First-principles data

formula, space group, method, remark, result
In₃B₄, "Pmmm, #47", r2SCAN meta-GGA, -, volume of the unit cell 116.8 Å³; number of atoms in the cell 7; volume per atom 16.68 Å³
CoGa2O4, Fd-3m, DFT (PBE), -, unit cell volume (Z = 8) 602.9 Å³
L10 CoNi, P4/mmm, PET-OMat-S (machine-learned potential), -, cell volume (2 atoms) 21.65 Å³; volume per atom 10.82 Å³
GaInFeMn, "Pmmm, #47", SevenNet-l3i5 (machine-learned potential), doubtful: it relaxed to a cell whose proportions differ from the given one's by over 8%, unit cell volume 60.71 Å³; number of formula units Z 1
NiDyGe, "Pnma, #62", r2SCAN meta-GGA, -, unit cell volume 209.6 Å³; number of formula units Z 4
CaCs₂SiO₄, "P2₁/m, #11", r2SCAN meta-GGA, -, unit cell volume (16 atoms) 299.0 Å³
VCu₃S₄, "P4̄3m, #215", TM, -, unit-cell volume (Z = 1) 140.1 Å³; volume per atom 17.51 Å³
GdLa₃O, "Pm3̄m, #221", r2SCAN+rVV10, -, cell volume V 138.4 Å³; number of formula units Z 1
antifluorite dilithium oxide, -, DFT (PBEsol), -, unit-cell volume (12 atoms) 96.42 Å³
HgMgO₂, "P3m1, #156", DFT (PBEsol), -, unit cell volume 57.81 Å³; number of formula units Z 1; volume per atom 14.45 Å³
cubic CsPbF3, Pm-3m, PET-MAD-S 1.6+D3(BJ) (machine-learned potential), -, unit cell volume 111.5 Å³; number of atoms in the cell 5; volume per atom 22.29 Å³
ordered LiTa₀.₅Nb₀.₅O₃, "Fm3̄m, #225", DFT (PBEsol), -, volume of the unit cell (40 atoms) 484.8 Å³
Ga₂PtU, "Cmcm, #63", DFT (PBE), -, unit cell volume 299.0 Å³; number of formula units Z 4
ZnBa₂Si₂O₇, "C2/c, #15", DFT (PBEsol), -, unit cell volume (48 atoms) 704.2 Å³
3R-gallium monoselenide, -, PBE+D3(BJ), -, "cell volume V (hexagonal axes, Z = 6) 294.4 Å³; volume per atom 24.54 Å³"
Ni₂InSb, "P6̄m2, #187", SevenNet-0 (machine-learned potential), -, volume of the unit cell (Z = 1) 69.61 Å³
lead hexaferrite, "P6₃/mmc, #194", DFT-LDA, -, conventional cell volume 567.7 Å³; number of formula units Z 2
In₃CuSe₅, "P1, #1", r2SCANh, -, cell volume 245.4 Å³; number of atoms in the cell 9
CuAu, "Pmmn, #59", MACE-MPA-0 (machine-learned potential), -, unit cell volume (Z = 2) 60.92 Å³; volume per atom 15.23 Å³
Cs8Hf4SbF21, P3m1, r2SCAN meta-GGA, -, conventional cell volume 757.9 Å³; number of formula units Z 1
AuFrSiS₃, "C2/m, #12", r2SCAN+rVV10, -, cell volume V 686.2 Å³; number of formula units Z 4
WReVNbS₈, "Pmm2, #25", r2SCAN+D3(BJ), -, volume of the unit cell 213.4 Å³; number of atoms in the cell 12; volume per atom 17.78 Å³
InBNP, "P6̄m2, #187", rev-vdW-DF2, -, conventional cell volume 70.51 Å³; number of atoms in the cell 4; volume per atom 17.63 Å³
PdMg₂F₆, "P4₂/mnm, #136", r2SCAN meta-GGA, -, unit cell volume (18 atoms) 214.6 Å³; volume per atom 11.92 Å³